Simulation summary

Compound & Symmetry & Case & Method & Computed largest Eg near the Fermi energy [eV] & Computed energy separation between the highest filled and lowest empty states [eV] \\
\hline
GaIn3TeSe3 & Pmn2_1, #31 & neutral Ga_i, 32-atom cell & HSE06+D3(BJ) & 1.124 & 0.000 \\